{"formula": "Tl₂TeS₄", "sg": "C2/m", "xc": "LDA", "volume of the unit cell [Å³]": 343.0, "number of atoms in the cell": 14}
{"formula": "BaSrAg₂P₂", "sg": "P-3m1", "xc": "r2SCAN", "volume of the conventional unit cell [Å³]": 148.2, "number of formula units Z": 1, "volume per atom [Å³]": 24.69}
{"formula": "antimony tritelluride (Sb₂Te₃)", "sg": "R-3m", "xc": "LDA", "unit cell volume (hexagonal axes, Z = 3) [Å³]": 464.5}
{"formula": "4H-zinc(II) sulfide", "xc": "PBE", "volume of the conventional unit cell [Å³]": 161.6, "number of atoms in the cell": 8}
{"formula": "TiFe₆Ga", "sg": "Cmmm", "xc": "r2SCAN", "conventional cell volume (16 atoms) [Å³]": 198.2}
{"formula": "Zr₄V₂CN₅", "sg": "P3m1", "xc": "r2SCAN", "volume of the unit cell (Z = 1) [Å³]": 132.5}
{"formula": "CoPd₅", "sg": "P-62m", "xc": "PBEsol", "volume of the conventional unit cell (Z = 1) [Å³]": 84.45, "volume per atom [Å³]": 14.08}
{"formula": "CZGSe (Cu₂ZnGeSe₄)", "sg": "I-4", "xc": "LDA", "unit cell volume [Å³]": 331.1, "number of atoms in the cell": 16}
{"formula": "VMoCoAgZnSi", "sg": "P1", "xc": "r2SCAN", "conventional cell volume (78 atoms) [Å³]": 1041}
{"formula": "Si₃As₄", "sg": "Fd-3m", "xc": "MS2", "cell volume V [Å³]": 1086, "number of atoms in the cell": 56}
{"formula": "Pd₂PtTl₂In", "sg": "Cmmm", "xc": "r2SCAN", "unit-cell volume (Z = 2) [Å³]": 255.6, "volume per atom [Å³]": 21.30}
{"formula": "CaMg₂P₂", "sg": "P-3m1", "xc": "PBEsol", "cell volume [Å³]": 105.8, "number of atoms in the cell": 5}
{"formula": "TiNi6Si", "sg": "P4/mmm", "xc": "r2SCAN", "unit cell volume [Å³]": 87.04, "number of atoms in the cell": 8}
{"formula": "InGaO₃", "sg": "R32", "xc": "r2SCAN", "volume of the conventional unit cell (hexagonal axes) [Å³]": 334.4, "number of formula units Z": 6}
{"formula": "Au₂InAl₃", "sg": "Fmm2", "xc": "vdW-DF", "remark": "doubtful: it relaxed to a cell whose proportions differ from the given one's by over 8%", "unit-cell volume [Å³]": 487.8, "number of atoms in the cell": 24}
{"formula": "Sr₂CrSbO₆", "sg": "P2₁/c", "xc": "r2SCAN+U", "cell volume [Å³]": 245.0, "number of atoms in the cell": 20}
{"formula": "Mg₆S₂Te₃Se", "sg": "P1", "xc": "SevenNet-l3i5+D3(BJ) (machine-learned potential)", "unit cell volume (12 atoms) [Å³]": 331.8}
{"formula": "NaIBr₆", "sg": "P-1", "xc": "r2SCAN", "unit cell volume (Z = 1) [Å³]": 319.8}
{"formula": "zinc-blende carborundum", "xc": "LDA", "unit-cell volume (8 atoms) [Å³]": 81.11}
{"formula": "Sn₃Pb₅O₁₂", "sg": "P1", "xc": "r2SCAN", "conventional cell volume [Å³]": 297.6, "number of atoms in the cell": 20}
{"formula": "skutterudite cobalt triantimonide", "xc": "PBE0", "unit cell volume (32 atoms) [Å³]": 729.9}
{"formula": "MnSeO3", "sg": "Pnma", "xc": "r2SCAN+U", "cell volume V (20 atoms) [Å³]": 248.4}
{"formula": "Sn₅Ge₄Pb₃", "sg": "P3m1", "xc": "PET-OMAD-S (machine-learned potential)", "cell volume [Å³]": 385.4, "number of atoms in the cell": 12, "volume per atom [Å³]": 32.12}
{"formula": "sodium ferrite (NaFeO₂)", "sg": "Pna2₁", "xc": "vdW-DF3-opt2", "unit cell volume (16 atoms) [Å³]": 214.2}